Calculated properties

Within r²SCAN, Ba4Sn3O10 (I4/mmm, tetragonal) is found to have a unit cell volume of 513.2 Å³ and a number of formula units Z of 2. Within MACE-MPA-0 (machine-learned potential), In2SiSTe2 (Fmm2, orthorhombic) (remark: doubtful: it relaxed to a cell whose proportions differ from the given one's by over 8%) is found to have a unit cell volume of 719.5 Å³, a number of formula units Z of 4 and a volume per atom of 29.98 Å³. Mg3CdTe4 (P-43m, cubic) was studied in PBEsol, where its unit cell volume (8 atoms) equals 268.7 Å³. LiCu2Ge (Fm-3m, cubic) was studied in r²SCAN, where its unit cell volume (16 atoms) equals 198.6 Å³.